Calculated properties

## FeCo2BSn in P4/mmm
PBEsol results
remark: another spin order may be lower
net magnetic moment: 1.28 μB per formula unit